At the r2SCAN level, Sr5Al9 (R-3m) (remark: metallic, and in good metals electrons carry most of the heat) shows an electronic thermal conductivity κe at 300 K estimated using the Wiedemann-Franz law of 18 W/(m K), a bulk/shear modulus ratio of 1.33, a longitudinal sound velocity of 5.36 km s⁻¹, a transverse acoustic velocity of 3.28 km s⁻¹, an average speed of sound of 3.62 km s⁻¹, a θ_Debye of 368 K and a theoretical minimum κL of 0.77 W/(m K).
At the r2SCAN+rVV10 level, cubic elpasolite Cs2KMnF6 (remark: in the listed cell's axes, as a mean over any domains of the calculated I4/mmm structure) shows an elastic tensor component C11 of 81.6 GPa, an elastic tensor component C12 of 24.4 GPa, an elastic tensor component C13 of 24.4 GPa, an elastic tensor component C33 of 81.6 GPa, an elastic tensor component C44 of 16.0 GPa and an elastic tensor component C66 of 16.0 GPa.